With r²SCAN+U+rVV10, we obtain for SrCdMn2Cl8 (space group P2/m) a mean Bader charge (Sr) of 1.62 e, a mean Bader charge (Cd) of 1.24 e, a mean Bader charge (Mn) of 1.48 e and a mean Bader charge (Cl) of -0.73 e.
With r2SCAN, we obtain for Ti4Nb4Pt (space group Fmmm) a mean Bader charge (Ti) of 0.89 e, a mean Bader charge (Nb) of -0.27 e and a mean Bader charge (Pt) of -2.45 e.
With r²SCAN+U, we obtain for Cs2CeCo2O6 (space group R-3m) a mean Bader charge (Cs) of 0.86 e, a mean Bader charge (Ce) of 2.44 e, a mean Bader charge (Co) of 1.47 e and a mean Bader charge (O) of -1.18 e.
With r²SCAN+rVV10, we obtain for C2H10N2O12S4Zn3 (space group C2/c) a mean Bader charge (N) of -1.14 e, a mean Bader charge (H) of 0.34 e, a mean Bader charge (Zn) of 1.38 e, a mean Bader charge (C) of 0.31 e, a mean Bader charge (S) of 2.61 e and a mean Bader charge (O) of -1.36 e.
Calculations on Sc2Au2In (space group P4/mbm) with r2SCAN yield a mean Bader charge (Sc) of 1.64 e, a mean Bader charge (Au) of -1.57 e and a mean Bader charge (In) of -0.15 e.
Calculations on C15H10Cl4N2O5 (space group P-1) with r²SCAN+rVV10 yield a mean Bader charge (C) of 0.41 e, a mean Bader charge (H) of 0.36 e, a mean Bader charge (O) of -1.24 e, a mean Bader charge (N) of -1.37 e and a mean Bader charge (Cl) of -0.19 e.
With r2SCAN, we obtain for LiTlTc2O8 (space group C2/m) a mean Bader charge (Li) of 0.92 e, a mean Bader charge (Tl) of 0.91 e, a mean Bader charge (Tc) of 2.60 e and a mean Bader charge (O) of -0.88 e.
Calculations on MnPS3 (space group P2_1/c) with r2SCAN yield a mean Bader charge (Mn) of 1.30 e, a mean Bader charge (P) of 1.31 e and a mean Bader charge (S) of -0.87 e.
With r²SCAN+rVV10, we obtain for C30H30N4O8 (space group P-1) a mean Bader charge (C) of 0.36 e, a mean Bader charge (H) of 0.15 e, a mean Bader charge (O) of -1.23 e and a mean Bader charge (N) of -1.31 e.
Calculations on ordered KBr0.2Cl0.8 (space group C2/m) with r²SCAN+rVV10 yield a mean Bader charge (K) of 0.85 e, a mean Bader charge (Br) of -0.83 e and a mean Bader charge (Cl) of -0.85 e.
Calculations on C10H8N2O (space group P-1) with r²SCAN+rVV10 yield a mean Bader charge (C) of 0.31 e, a mean Bader charge (H) of 0.09 e, a mean Bader charge (O) of -1.18 e and a mean Bader charge (N) of -1.29 e.
Calculations on Li4Pa3PuS8 (space group R-3m) with r2SCAN yield a mean Bader charge (Li) of 0.91 e, a mean Bader charge (Pa) of 1.97 e, a mean Bader charge (Pu) of 1.58 e and a mean Bader charge (S) of -1.39 e.
With r²SCAN+rVV10, we obtain for Mn2VSe3 (space group P21/m) a mean Bader charge (Mn) of 0.91 e, a mean Bader charge (V) of 1.15 e and a mean Bader charge (Se) of -0.99 e.
Calculations on SrHf3N4 (space group P63/mmc) with r2SCAN yield a mean Bader charge (Sr) of 1.32 e, a mean Bader charge (Hf) of 2.16 e and a mean Bader charge (N) of -1.95 e.
Calculations on Co7Al12 (space group P-1) with r2SCAN yield a mean Bader charge (Co) of -2.87 e and a mean Bader charge (Al) of 1.67 e.
With r2SCAN, we obtain for Sr3Pt2In3 (space group C2/m) a mean Bader charge (Sr) of 1.35 e, a mean Bader charge (Pt) of -1.30 e and a mean Bader charge (In) of -0.48 e.
Calculations on Sc4PdIn3 (space group P4/mmm) with r2SCAN yield a mean Bader charge (Sc) of 1.38 e, a mean Bader charge (Pd) of -1.74 e and a mean Bader charge (In) of -1.26 e.
With r²SCAN+rVV10, we obtain for CsMgSbTe3 (space group P2_1/m) a mean Bader charge (Cs) of 0.78 e, a mean Bader charge (Mg) of 1.59 e, a mean Bader charge (Sb) of 0.68 e and a mean Bader charge (Te) of -1.02 e.
With r²SCAN+U+rVV10, we obtain for Tl2CdMnCl6 (space group R-3) a mean Bader charge (Tl) of 0.79 e, a mean Bader charge (Cd) of 1.24 e, a mean Bader charge (Mn) of 1.47 e and a mean Bader charge (Cl) of -0.71 e.
With r²SCAN+rVV10, we obtain for BaCa2MgTe4 (space group Cmcm) a mean Bader charge (Ba) of 1.44 e, a mean Bader charge (Ca) of 1.48 e, a mean Bader charge (Mg) of 1.61 e and a mean Bader charge (Te) of -1.50 e.
With r²SCAN+U, we obtain for NaCr(CO3)2 (space group R-3) a mean Bader charge (Na) of 0.90 e, a mean Bader charge (Cr) of 1.97 e, a mean Bader charge (C) of 2.39 e and a mean Bader charge (O) of -1.28 e.
Calculations on Sr2RhPdZn (space group Imm2) with r2SCAN yield a mean Bader charge (Sr) of 1.27 e, a mean Bader charge (Rh) of -1.27 e, a mean Bader charge (Pd) of -1.13 e and a mean Bader charge (Zn) of -0.15 e.
With r²SCAN+U+rVV10, we obtain for KSrCrCl6 (space group P-31c) a mean Bader charge (K) of 0.87 e, a mean Bader charge (Sr) of 1.64 e, a mean Bader charge (Cr) of 1.68 e and a mean Bader charge (Cl) of -0.70 e.
Calculations on VNiPt (space group Imm2) with r2SCAN yield a mean Bader charge (V) of 1.18 e, a mean Bader charge (Ni) of -0.18 e and a mean Bader charge (Pt) of -1.00 e.
Calculations on La2Ni3OsSi4 (space group P-4m2) with r2SCAN yield a mean Bader charge (La) of 1.53 e, a mean Bader charge (Ni) of -0.62 e, a mean Bader charge (Os) of -1.62 e and a mean Bader charge (Si) of 0.11 e.
With r2SCAN, we obtain for Sc7Au3N2 (space group Cmmm) a mean Bader charge (Sc) of 1.60 e, a mean Bader charge (Au) of -2.40 e and a mean Bader charge (N) of -2.00 e.
With r2SCAN, we obtain for La3In5O12 (space group Ia-3d) a mean Bader charge (La) of 2.20 e, a mean Bader charge (In) of 1.87 e and a mean Bader charge (O) of -1.33 e.
Calculations on C14H6Ag2N2O10U (space group P-1) with r²SCAN+rVV10 yield a mean Bader charge (Ag) of 0.71 e, a mean Bader charge (U) of 3.06 e, a mean Bader charge (C) of 0.65 e, a mean Bader charge (O) of -1.16 e, a mean Bader charge (N) of -1.34 e and a mean Bader charge (H) of 0.12 e.
With r²SCAN+rVV10, we obtain for C18H26Lu2N2O20 (space group P-1) a mean Bader charge (N) of -1.33 e, a mean Bader charge (H) of 0.43 e, a mean Bader charge (Lu) of 2.32 e, a mean Bader charge (C) of 0.70 e and a mean Bader charge (O) of -1.28 e.
Calculations on SrGe(BO3)2 (space group R-3) with r2SCAN yield a mean Bader charge (Sr) of 1.69 e, a mean Bader charge (Ge) of 2.64 e, a mean Bader charge (B) of 2.42 e and a mean Bader charge (O) of -1.53 e.
Calculations on Mg3ZnBi (space group P21/m) with r2SCAN yield a mean Bader charge (Mg) of 1.44 e, a mean Bader charge (Zn) of -1.87 e and a mean Bader charge (Bi) of -2.44 e.
With r2SCAN, we obtain for ZrRhCuGa (space group F-43m) a mean Bader charge (Zr) of 1.61 e, a mean Bader charge (Rh) of -1.28 e, a mean Bader charge (Cu) of -0.38 e and a mean Bader charge (Ga) of 0.05 e.